Formula  Symmetry  Theory  Remark  Magnetic moment [μB/formula unit]
hexagonal triuranium octaoxide  -  PBEsol+SOC  other calculations of this phase find no net moment  1.46
EuCu2Si2  I4/mmm  DFT (PBEsol)  other calculations of this phase find no net moment  6.68
tetragonal Sc5PtIn4  No. 123  DFT (r2SCAN)  -  0.34
tetragonal Ta8NbS  No. 129  r2SCAN+rVV10  -  0.00